First-principles data

At the r2SCAN level, Sr2MgPt3Sb4 [P-4m2] shows a g(EF) of 0.26 per eV per atom.
At the r2SCAN level, Pt2Zn2Ga [P-3m1] shows a g(EF) of 0.39 per eV per atom.
At the r²SCAN+rVV10 level, ordered Ba1.5Sr0.5Zn [P4mm] shows a g(EF) of 0.89 per eV per atom.
According to r2SCAN, ScTiW2C3 [Cm] has a g(EF) of 0.38 per eV per atom.
At the r2SCAN level, Sc5As2Se [Pnma] shows a g(EF) of 0.65 per eV per atom.
According to r2SCAN, Rh6Be5As [Cmmm] has a g(EF) of 0.22 per eV per atom.
According to r2SCAN, Sc2Co2In [Cmmm] has a g(EF) of 0.41 per eV per atom.
According to r2SCAN, TiIrPtGa [I-4m2] has a g(EF) of 0.11 per eV per atom.